DFT results

Y3IrO (Cmcm) | r²SCAN+rVV10 | cell volume V 401.8 Å³ | number of formula units Z 4
Ba5Au6 (Cmmm, orthorhombic) | r2SCAN meta-GGA | unit-cell volume (22 atoms) 715.4 Å³